PET-OMat corrected by r2SCAN+U, by classical dynamics predicts that orthorhombic BaCr10O15 (space group Cmce) (remark: an upper limit) has a log₁₀ D*(O) (value or upper bound, 1200 K, 2% O vacancies, MD with a DFT-corrected MLIP) of -8.46 cm²/s and a log O-ion conductivity (or upper bound) at 1200 K with 2% O vacancies of -2.95 log₁₀ of S/cm. r2SCAN+U gives orthorhombic FeSeO4 (space group Pnma) a m_e*[100] of 0.45 mₑ, an electron effective mass along the c axis of 0.54 mₑ and an effective mass of electrons along the crystallographic b axis of 0.58 mₑ. r2SCAN gives AgZrO(AsO4) (space group C2/c) (remark: has imaginary modes) an electronic part of the relative permittivity (ε_el) of 3.87, an ionic contribution to the dielectric constant of 15.8, an optical index n of 1.97, a birefringence of 0.130, a sub-bandgap reflectance of 0.106 and an electronic part of the polarisability (α_el) of 13.1 Å³ per formula unit. r2SCAN predicts that orthorhombic BaPd5Ga3 (space group Cmcm) has a Fermi-level DOS projected onto Ba 5d orbitals (per eV per Ba atom) of 0.49, a Fermi-level DOS projected onto Pd 4d orbitals (per eV per Pd atom) of 0.22, a Fermi-level DOS projected onto Ga 4s orbitals (per eV per Ga atom) of 0.070 and a Fermi-level DOS projected onto Ga 4p orbitals (per eV per Ga atom) of 0.53. r2SCAN predicts that HgCrIO6 (space group P312) has an I quadrupolar coupling magnitude of 69.6 MHz, a highest I NQR frequency of 20.9 MHz, a zz component of the O electric-field-gradient tensor in its principal axis system of 13.3 ×10²¹ V/m², a (V_xx − V_yy)/V_zz at the O site of 0.65, an O quadrupolar coupling magnitude of 8.22 MHz and a highest O NQR frequency of 2.30 MHz. r2SCAN gives Cu3Au12In (space group P4/mmm) an interband ε_2 averaged over 800–2500 nm of 24. PET-OMat-S (machine-learned potential) predicts that Mg4PdSn (space group I422) has a frequency of the lowest Γ-point optical mode (negative values denote imaginary frequencies) of 79.95 cm⁻¹. PBEsol gives AlPN2 (space group P-4m2) a volume per atom of 10.6 Å³/atom. r2SCAN + spin-orbit coupling gives negative charge carriers (e⁻) in tetragonal MgZn2F6 (space group P42/mnm) a thermopower at 900 K for a doping level of 1e+18 cm⁻³ of -546 μV/K, a thermopower at 900 K for a doping level of 1e+19 cm⁻³ of -350 μV/K and a thermopower at 900 K for a doping level of 1e+20 cm⁻³ of -166 μV/K. HSE06 predicts that hexagonal La3NiAlS7 (space group P63) has an electronic part of the relative permittivity (ε_el) of 6.13, an optical index n of 2.48, a birefringence of 0.018, a sub-bandgap reflectance of 0.180 and an electronic part of the polarisability (α_el) of 41.1 Å³ per formula unit. PBE0 predicts that Li2TiSiO5 (space group Pnma) has an E_f of -2.85 eV/atom. r2SCAN+rVV10 gives C8H16N2O2S2 (space group P21/c) a N quadrupolar coupling magnitude of 2.56 MHz, a highest N NQR frequency of 2.19 MHz, a zz component of the S electric-field-gradient tensor in its principal axis system of -18.7 ×10²¹ V/m², a (V_xx − V_yy)/V_zz at the S site of 0.90, a S quadrupolar coupling magnitude of 31.4 MHz and a highest S NQR frequency of 17.7 MHz. r2SCAN+rVV10 predicts that triclinic Zn(IO3)2·2H2O (space group P-1) has an electron DOS mass m_de of 1.1 mₑ, a N_C (300 K) of 2.8e+19 cm⁻³, an energy separation between the two lowest conduction bands of 0.23 eV, a hole effective mass of 3.4 mₑ, a density of states effective mass of holes of 5.7 mₑ and a N_v at 300 K of 3.4e+20 cm⁻³. r2SCAN gives monoclinic BaCu2Sb2 (space group C2/m) a n(Sb 5p) per atom summed over filled states of 4.1 and an occupied Sb 5p band center relative to the Fermi level of -3.05 eV. r2SCAN gives hexagonal Ba2IrO6 (space group P63mc) a ħω_p of 0.63 eV, an RMS Fermi velocity of 0.88 ×10⁵ m/s, a ρ·λ of 118 ×10⁻¹⁶ Ω m², a smallest principal plasma frequency of 0.50 eV, a max. plasma freq. of 0.69 eV and a product of resistivity and electron mean free path along the most favourable axis of 103 ×10⁻¹⁶ Ω m². r2SCAN+rVV10 gives amorphous As39Ge17Sb11Se33 (remark: a learned potential made the glass) a ρ of 4.862 g/cm³, an E-modulus of 27.2 GPa, a mean number of nearest neighbours of 2.86, a mean bond distance of 2.501 Å and a formation energy relative to the pure elements of -0.0283 eV/atom.